DFT results

Task: estimate the LDA result for Mo5Ta2Ti [I4/mmm, #139].
Answer: DOS within ~0.2 eV of E_F 0.767 states/eV per atom

Q: What does r2SCAN+rVV10 give for ScLiPo2 [P-3m1, #164]?
A: The in-plane (ab) hole effective mass is 0.20 m₀ and the c-axis hole effective mass is 2.3 m₀.

Task: estimate the HSE06 result for Ni3Ru3W2MoNb3 [P-1, #2].
Answer: calculated bandgap 0.0 eV

Q: What does r²SCAN give for the B 1s core level of Ti3B4 [Immm] (reference: ZrB2, in space group 191)?
A: The binding energy below the Fermi energy is 186.73 eV, the XPS chemical shift is -1.17 eV, the initial-state contribution to the core-level shift is -1.05 eV and the relaxation contribution to the binding energy shift is -0.12 eV.

Task: estimate the r²SCAN result for ScMn6Sn6 [P6/mmm].
Answer: K_0 65 GPa

Q: What does HSE06 give for InCu4La [F-43m, #216]?
A: The calculated minimum vertical band gap is 0.613 eV and the hole effective mass m_h* harmonically averaged over directions is 0.168 m₀.

Task: estimate the r2SCAN+rVV10 result for a film of InP(110) on BiSe2(100).
Answer: work per unit area to separate the interface into two free surfaces 1.16 J/m², closest atomic contact across the interface 2.61 Å and interfacial dipole 0.50 eV

Q: What does HSE06 give for VTi2Si6(001) [C222, #21] (d_slab = 19.4 Å)?
A: The electron work function is 3.6 eV.